## Ga(IO3)3 (P63), Cl on O's site, site 6c at 0.05 0.22 0.89
DFT-HSE06 results
(+/0) CTL above the VBM: 2.89 eV
(+/0) CTL below the CBM: 2.02 eV
(0/−) CTL above the VBM: 2.93 eV
(0/−) CTL below the CBM: 1.97 eV

## ordered Ba₀.₅Ca₀.₅RuSi (P4mm)
DFT-r2SCAN results
Ca NQCC (absolute value): 0.086 MHz
highest-frequency Ca NQR line: 0.018 MHz
electric field gradient Vzz at Ru: 9.45 ×10²¹ V/m²
Ru quadrupolar asymmetry parameter ηQ: 0.11
Ru NQCC (absolute value): 105 MHz
highest-frequency Ru NQR line: 31.5 MHz